{"formula": "cadmium selenide (CdSe)", "sg": "P6₃/m, No. 176", "xc": "r2SCAN+rVV10", "average Bader charge of Cd [e]": 0.83, "average Bader charge of Se [e]": -0.83}
{"formula": "Na5CuAs2", "sg": "P63/mmc", "xc": "r²SCAN", "average Bader charge of Na [e]": 0.79, "average Bader charge of Cu [e]": -0.40, "average Bader charge of As [e]": -1.79}